DFT results

Ni3Si (space group Pm-3m) was studied in PBE+D3, where its M_tot equals 0.00 μB per formula unit. Within BEEF-vdW, Fe3Al2Si4 (space group Cmcm) is found to have a M_tot of 0.00 μB per formula unit.